RuNi (space group Cmmm, No. 65) by DFT (LDA) → unit cell volume (Z = 2) 47.84 Å³
Nb4GaC2P (space group P-6m2, No. 187) by MACE-MPA-0 (machine-learned potential) → unit cell volume (Z = 1) 114.2 Å³
PtPd2Au (space group P4/mmm, No. 123) by DFT-PBEsol → unit cell volume (Z = 1) 60.92 Å³
Mo3Pd2 (space group I4/mmm, No. 139) by DFT-PBEsol → unit cell volume 148.5 Å³, number of formula units Z 2, volume per atom 14.85 Å³
ScAgZnAl (space group F-43m, No. 216) by DFT-r2SCAN → unit cell volume (16 atoms) 270.3 Å³
D019 Mn3Ge by DFT-HSE06 → unit cell volume (8 atoms) 130.2 Å³
cubic Laves phase CaRh2 by DFT-HSE06 → unit cell volume (24 atoms) 420.6 Å³
InAl3N2As2 (space group P3m1) by DFT (LDA) → unit cell volume 136.0 Å³, number of atoms in the cell 8, volume per atom 17.00 Å³